Simulation summary

Calculations on amorphous B5Co89P6 with r2SCAN meta-GGA (remark: a learned potential made the glass; some cells are partly ordered) yield a dens. of 8.53 g/cm³.